When C2SiGe3 (Imm2) is calculated with PBEsol, the volume of the unit cell is 182.4 Å³, the number of formula units Z is 2 and the volume per atom is 15.20 Å³. We ran PBEsol on ZnGeN2 (P3m1) and found that its volume of the unit cell is 46.07 Å³ and its number of formula units Z is 1. We ran r2SCAN+rVV10 on orthorhombic Sn7Co2La3 (#65) and found that its volume of the conventional unit cell (24 atoms) is 584.9 Å³. When cubic perovskite FeSrO3 (#221) is calculated with rVV10, the conventional cell volume (Z = 1) is 57.57 Å³ and the volume per atom is 11.51 Å³. We ran LAK on RuIr4Co3 (P2) (remark: doubtful) and found that its unit-cell volume is 110.8 Å³, its number of formula units Z is 1 and its volume per atom is 13.84 Å³. We ran r2SCAN on rhombohedral Sn2MgP2 (#166) and found that its conventional cell volume (hexagonal axes) is 335.3 Å³ and its number of formula units Z is 3. We ran PBEsol on MgZn2O3 (P-4m2) and found that its unit cell volume (Z = 2) is 141.8 Å³ and its volume per atom is 11.82 Å³. When monoclinic CoPt2TiSi4 (#6) is calculated with PBE, the cell volume V is 117.1 Å³ and the number of atoms in the cell is 8. When monoclinic ordered Hf0.5Ti3.5Mo3 (#6) is calculated with r2SCAN, the unit cell volume (14 atoms) is 229.7 Å³. When tetragonal PtNiMo2Ti8 (#139) is calculated with HSE06, the unit cell volume is 373.7 Å³ and the number of formula units Z is 2. When orthorhombic GaAlPAs (#26) is calculated with GFN1-xTB (tight binding), the unit cell volume (8 atoms) is 177.8 Å³. When cubic Be3Cr (#221) is calculated with r2SCAN, the unit-cell volume is 34.76 Å³, the number of formula units Z is 1 and the volume per atom is 8.690 Å³. We ran r2SCAN on ScLaAgCu (F-43m) and found that its unit-cell volume is 361.8 Å³ and its number of atoms in the cell is 16. When orthorhombic AlInMgO4 (#74) is calculated with r2SCAN, the volume of the conventional unit cell is 311.6 Å³ and the number of atoms in the cell is 28. We ran PBEsol on tetragonal ordered SnS0.5Se0.5 (#123) and found that its volume of the conventional unit cell is 100.2 Å³ and its number of atoms in the cell is 4. We ran r2SCAN on 2H-WSeS and found that its volume of the conventional unit cell is 121.6 Å³ and its number of atoms in the cell is 6. When Mg2Ni (I4/mcm) is calculated with PBEsol, the cell volume V is 200.6 Å³ and the number of atoms in the cell is 12. When monoclinic MoPdO4 (#15) is calculated with r2SCAN+U, the unit cell volume (24 atoms) is 388.8 Å³. When tetragonal Pd4Ru2Sc3Zr3 (#139) is calculated with TM, the unit cell volume is 422.3 Å³ and the number of formula units Z is 2. When hexagonal Al3Lu (#194) is calculated with r2SCAN+SOC, the cell volume V (8 atoms) is 146.6 Å³. When cubic InCuRhTi (#216) is calculated with r2SCAN, the conventional cell volume (16 atoms) is 245.3 Å³. We ran HSE06 on monoclinic V2Sc2O7 (#12) and found that its unit cell volume is 278.0 Å³, its number of atoms in the cell is 22 and its volume per atom is 12.64 Å³. We ran PBEsol on La2BiNiO6 (P4/mmm) and found that its unit cell volume is 136.7 Å³ and its number of formula units Z is 1. When tetragonal CuFe4Ta5 (#123) is calculated with PET-OMat-S (machine-learned potential), the conventional cell volume (Z = 1) is 145.1 Å³.